At the DFT-PBEsol level, ScInN₂ (Pmm2, No. 25) shows a unit cell volume of 142.9 Å³, a number of formula units Z of 3 and a volume per atom of 11.91 Å³.

According to AM05, CsBi₂F₇ (Cmmm, No. 65) has a unit cell volume (Z = 2) of 395.6 Å³ and a volume per atom of 19.78 Å³.

According to MACE-MPA-0 (machine-learned potential), T2-phase NaNbO₃ has a unit cell volume (Z = 2) of 124.7 Å³.

According to RPBE, YB₄ (P4/mbm, No. 127) has a conventional cell volume (20 atoms) of 206.8 Å³.

According to GAM, PbSnSSe (P2/m) has a unit cell volume of 237.7 Å³ and a number of formula units Z of 2.

At the DFT-HSE06 level, CsInZnSe₂ (Cmme, No. 67) shows a unit cell volume (Z = 4) of 692.7 Å³ and a volume per atom of 34.63 Å³.

According to DFT-r2SCAN, ScTaO₃F₂ (Pc, No. 7) has a unit cell volume of 182.0 Å³, a number of formula units Z of 2 and a volume per atom of 13.00 Å³.

According to DFT-r2SCAN, Zr₂TiN₄ (Pna2₁, No. 33) has a unit cell volume of 635.6 Å³, a number of formula units Z of 8 and a volume per atom of 11.35 Å³.